[r2SCAN meta-GGA] C24Mo24SeV24 (No. 157), ISPIN = 1: density = 7.57 g/cm³, cohesive energy = 6.24 eV/atom, states at Fermi level = 0.509 per eV per atom
[r2SCAN, Reuss's bound at 300 K] skutterudite As3Rh: bulk modulus = 124 GPa; vs measured: bulk modulus = 130 GPa (skutterudite)
[r2SCAN meta-GGA] Cu3FePt2 (No. 70): site moments (Fe) = 3.28 μB, site moments (Pt) = 0.18 μB
[r2SCAN meta-GGA] MoSnV2 (No. 123): magnetisation = 0.12 T, spin polarisation at Fermi level = 1 %